First-principles data

## pseudobrookite TiFe$_2$O$_5$
derived from displacements and Berry phases for the dielectric response (r2SCAN+U) results
mean infrared-active phonon frequency: 265 1/cm